According to DFT-r2SCAN, Cs₂GeSnBr₂Cl₄ (I4/mmm) has a unit-cell volume of 667.3 Å³ and a number of formula units Z of 2.